1. Hf3O4 (space group P21/m): r2SCAN meta-GGA total spin moment per formula unit 0.00 μB
2. LaCoSb2 (space group P4/nmm, #129): r2SCAN meta-GGA net magnetic moment 0.00 μB/formula unit
3. CsSb2S4 (space group P-1, #2): r2SCAN+rVV10 total magnetic moment per formula unit 0.00 μB
4. Mn4Co4N (space group P4/mmm, #123): r2SCAN meta-GGA (remark: the magnetic order is undecided) magnetic moment 10.92 μB/formula unit
5. CuZnFeF6 (space group P42nm, #102): r2SCAN meta-GGA (remark: another spin order may be lower) net moment 5.00 μB per formula unit
6. HfRe2 (space group Fd-3m): DFT (PBE) net magnetic moment 0.00 μB per formula unit
7. molybdenum diiodide (space group Cmce, #64): revPBE+D3 total spin moment per formula unit 0.00 μB
8. AgSn2Te3 (space group Immm, #71): r2SCAN meta-GGA total magnetic moment 0.00 μB/formula unit